Calculated properties

[r2SCAN + spin-orbit coupling] Cu2ZnF8 (P4/mcc): spin splitting of the valence band = 0.00 meV, valence-band linear Rashba/Dresselhaus spin-splitting coefficient = 0.00 eV Å, conduction-band spin splitting = 0.00 meV, spin-splitting parameter α of the conduction band = 0.00 eV Å
[r2SCAN + spin-orbit coupling] C₁₅H₁₀F₂O (P1̄): spin splitting of the valence band = 0.00 meV, valence-band linear Rashba/Dresselhaus spin-splitting coefficient = 0.00 eV Å, conduction-band spin splitting = 0.00 meV, spin-splitting parameter α of the conduction band = 0.00 eV Å
[r2SCAN + spin-orbit coupling] magnesium arsenate (Mg₃(AsO₄)₂) (P2₁/c): spin splitting of the valence band = 0.00 meV, valence-band linear Rashba/Dresselhaus spin-splitting coefficient = 0.00 eV Å, conduction-band spin splitting = 0.00 meV, spin-splitting parameter α of the conduction band = 0.00 eV Å
[r2SCAN + spin-orbit coupling] In₅CuS₈ thiospinel: spin splitting of the valence band = 12 meV, conduction-band spin splitting = 0.00 meV
[r2SCAN + spin-orbit coupling] Ba₄SeCl₆ (Imm2): spin splitting of the valence band = 19 meV, valence-band linear Rashba/Dresselhaus spin-splitting coefficient = 0.21 eV Å, conduction-band spin splitting = 0.00 meV
[r2SCAN + spin-orbit coupling] Ga₃AsS₃ (Cm): spin splitting of the valence band = 0.00 meV, valence-band linear Rashba/Dresselhaus spin-splitting coefficient = 0.13 eV Å, conduction-band spin splitting = 0.00 meV, spin-splitting parameter α of the conduction band = 0.05 eV Å
[r2SCAN + spin-orbit coupling] C₁₄H₁₂O₈SZn (P2/c): spin splitting of the valence band = 0.00 meV, valence-band linear Rashba/Dresselhaus spin-splitting coefficient = 0.00 eV Å, conduction-band spin splitting = 0.00 meV, spin-splitting parameter α of the conduction band = 0.00 eV Å
[r2SCAN + spin-orbit coupling] BiAgGe₂S₆ (C2/c): spin splitting of the valence band = 0.00 meV, valence-band linear Rashba/Dresselhaus spin-splitting coefficient = 0.00 eV Å, conduction-band spin splitting = 0.00 meV, spin-splitting parameter α of the conduction band = 0.00 eV Å